{"compound": "Tl2UTe3O12", "space_group": "R-3m", "method": "r2SCAN", "magnetization M [μB per atom]": 0.00}